Ti4NiBi2 [I4/mcm] by r2SCAN meta-GGA -> shear modulus 53 GPa